DFT results

1. Li2HgCdF6 (Cm): r2SCAN computed minimum direct band gap 3.12 eV, bandgap calculated with spin–orbit coupling (SOC) 2.99 eV
2. V4Ru5Pd (P4/mmm): r2SCAN net magnetization 0.10 μ_B/atom
3. FeCo5Ga2 (I4/mmm): r2SCAN elastic shear modulus 92 GPa, Young's modulus 235 GPa
4. Ca6Co(CN2)2N3 (P21212): r2SCAN bulk modulus B0 62 GPa